Task: estimate the AM05 result for Mg1 Pb1 Se3 Sn1 (space group Imm2, No. 44).
Answer: conventional cell volume 312.2 Å³ and number of atoms in the cell 12

Task: estimate the PET-OMat-S (machine-learned potential) result for YCuAl (space group P-62m).
Answer: conventional cell volume (9 atoms) 172.2 Å³

Q: What does PET-MAD-S 1.6 (machine-learned potential) give for wurtzite indium(III) nitride (space group P6₃mc, No. 186)?
A: The conventional cell volume (4 atoms) is 62.18 Å³.

Q: What does PET-OMat-S (machine-learned potential) give for TaNbTe5 (space group Pm)?
A: The conventional cell volume (Z = 1) is 253.7 Å³ and the volume per atom is 36.24 Å³.

Task: estimate the r2SCAN result for Cu6 Mg1 Zn5 (space group P3m1, No. 156).
Answer: conventional cell volume 155.4 Å³, number of formula units Z 1 and volume per atom 12.95 Å³

Task: estimate the r2SCAN result for NdRhIn2 (space group Cmcm).
Answer: conventional cell volume (16 atoms) 361.1 Å³

Q: What does PBE give for ZrSiO₄ (zirconium orthosilicate) (space group Cmmm, No. 65)?
A: The conventional cell volume (12 atoms) is 127.2 Å³.

Q: What does r2SCAN give for Bi6 K1 Sr2 (space group Cmcm, No. 63)?
A: The conventional cell volume (Z = 4) is 1254 Å³ and the volume per atom is 34.83 Å³.

Task: estimate the PBEsol result for Al1 Ba6 Bi1 Sb1 (space group P6̄, No. 174).
Answer: conventional cell volume (Z = 1) 371.0 Å³

Task: estimate the LDA result for Cd1 Ni1 (space group Pnma, No. 62).
Answer: conventional cell volume (Z = 4) 110.3 Å³

Q: What does SevenNet-l3i5 (machine-learned potential) give for Cu3 Pd3 Sn2 (space group R3̄m, No. 166)?
A: The conventional cell volume (hexagonal axes, 24 atoms) is 378.1 Å³ and the volume per atom is 15.75 Å³.

Task: estimate the AM05 result for Mo1 O6 W1 (space group P4/n, No. 85).
Answer: conventional cell volume (16 atoms) 214.7 Å³